Simulation summary

CaSc2O4 (I41/amd) was studied in DFT (LDA), where its calculated largest energy gap near the Fermi level equals 3.613 eV and its calculated ε(lowest unoccupied) − ε(highest occupied) equals 3.613 eV.